Computed values

r²SCAN, from the optical spectrum predicts that Ga2Bi2Te5 (space group P-3m1, No. 164) has an intraband plasma energy ħω_p of 3.05 eV.